Crystal	Space group	System	Functional	Result
Rb3KI4	Pm-3m	-	r²SCAN+rVV10	mass density 3.52 g/cm^3; signed distance to the hull of all other phases (positive above) 4 meV atom⁻¹; cohesion energy 2.86 eV/atom
Rb2PtO2	Immm	no spin	DFT-r2SCAN	mass density 6.95 g/cm^3; cohesion energy 3.70 eV/atom
Be15Al2Si2C11	P3m1	-	DFT-r2SCAN	mass density 2.69 g/cm^3; cohesion energy 5.49 eV/atom
cubic lithium cesium molybdate	-	-	r²SCAN+rVV10	mass density 3.40 g/cm^3; cohesion energy 5.15 eV/atom